Compound & Symmetry & Case & Method & Remark & Result \\
\hline
Pd-In-Ga-Al compound Pd4InGaAl4 & C2/m, #12 & at a pressure of 6 GPa & hybrid DFT (HSE06) & - & density of states within about 0.2 eV of the Fermi energy 0.208 states/eV per atom \\
Sc$_4$FeCo$_3$ & P4/mmm, No. 123 & - & PBEsol+SOC & doubtful & density of states within about 0.2 eV of the Fermi energy 0.661 states/eV per atom \\
La$_3$SeS$_2$ & P-3m1, No. 164 & - & optB88-vdW & - & density of states within about 0.2 eV of the Fermi energy 0.634 states/eV per atom \\
La$_2$Bi & I4/mmm, No. 139 & - & rMS-RPBEl & - & density of states within about 0.2 eV of the Fermi energy 1.334 states/eV per atom \\
Ca$_2$Ir$_4$InGe$_3$ & P-4m2, No. 115 & uniaxially strained by -1.2% along [001] & hybrid DFT (HSE06) & - & density of states within about 0.2 eV of the Fermi energy 0.330 states/eV per atom; strain energy 0.478 meV atom⁻¹; uniaxial tensile stress (negative in compression) -1.115 GPa \\
WNi$_4$ & I4/m, No. 87 & - & OFR2 & - & density of states within about 0.2 eV of the Fermi energy 0.920 states/eV per atom \\
VPtGe & P21/m & - & DFT-PBEsol & - & density of states within about 0.2 eV of the Fermi energy 0.520 states/eV per atom; G$_{Hill}$ 78.24 GPa; E$_{VRH}$ 208.3 GPa; isotropic Poisson ratio (VRH) 0.331; longitudinal wave velocity of the polycrystalline aggregate 5.004 km s⁻¹; polycrystalline transverse sound velocity 2.513 km s⁻¹ \\
Ba2ScBiN6 & P4/mmm & - & r2SCAN+SOC & - & density of states within about 0.2 eV of the Fermi energy 1.049 states/eV per atom \\
Mn6GaGe & P-6m2 & - & DFT-PBEsol & - & density of states within about 0.2 eV of the Fermi energy 1.453 states/eV per atom; spin polarisation in the vicinity of the Fermi level 58.71 %; G$_{Hill}$ 40.57 GPa; E$_{VRH}$ 114.3 GPa; elastic stiffness constant C$_{11}$ 264.1 GPa; elastic stiffness constant C$_{12}$ 227.8 GPa \\
V$_2$W$_3$C$_5$ & Amm2, No. 38 & - & hybrid DFT (HSE06) & - & density of states within about 0.2 eV of the Fermi energy 0.479 states/eV per atom \\
Sr$_2$AuIn$_3$ & Cm, No. 8 & - & DFT-PBEsol & - & density of states within about 0.2 eV of the Fermi energy 0.483 states/eV per atom; G$_{Hill}$ 24.37 GPa; E$_{VRH}$ 62.46 GPa; ħω_p (directional average) 3.387 eV; direction-averaged ρλ 23.84 10⁻¹⁶ Ω m²; isotropic Poisson ratio (VRH) 0.281 \\
Ta2W & P-3m1 & (11-20) surface, 9.1 Å film & optB88-vdW & - & density of states within about 0.2 eV of the Fermi energy 0.992 states/eV per atom \\